## orthorhombic Co₅WTi₅Ta [Imm2, No. 44]
DFT-PBEsol results
N(E) within ~0.4 eV of EF: 1.004 states/eV per atom
degree of spin polarisation around EF: 7.76 %
largest on-site spin moment: 0.635 μ_B
mixing energy relative to Ti₆WCo₅ and Ta₆WCo₅ in the Immm structure: -1.453 meV/atom

## LuCl2 [P63/mmc]
r²SCAN+D4 results
interlayer sliding barrier: 0.73 meV Å⁻²
interlayer sliding barrier (at the harder gap if there are two): 0.73 meV Å⁻²

## triclinic InZnAg₃ [P-1, No. 2]
DFT (r2SCAN) results
modulus of rigidity: 27 GPa
Young's modulus of elasticity: 73 GPa

## wurtzite aluminium arsenide [P6₃mc, No. 186]
HSEsol results
ΔEf: -0.60 eV per atom
expt.: AlAs (F-43m): formation enthalpy = -29 kcal/mol

## monoclinic ZrVS₃Se [Cm, No. 8]
rVV10 results
magnetic moment per atom: 0.17 μB/atom

## rhombohedral lithium hexafluoroarsenate(V) [R-3, No. 148], hole-type charge carriers
HSE06 + SOC results
remark: The holes are so heavy that they may hop rather than move in bands, which the calculation assumes
peak relaxation-time-normalized power factor at room temperature: 9.8 ×10¹⁰ W/(m K² s)
peak relaxation-time-normalized power factor at 600 K: 7.8 ×10¹⁰ W/(m K² s)
peak relaxation-time-normalized power factor at 900 K: 6.9 ×10¹⁰ W/(m K² s)

## monoclinic Ga₂CuSe₃I [Cm, No. 8]
hybrid DFT (HSE06) results
computed smallest valence-to-conduction band separation at the same k-point: 1.62 eV
computed energy gap including spin-orbit interaction: 1.57 eV
computed direct band gap with SOC: 1.57 eV

## EuTa2S6 [P-31m]
DFT (r2SCAN) results
volumetric mass density: 5.40 g/cm^3
energy relative to competing phases: 34 meV/atom
cohesive energy Ec: 5.35 eV per atom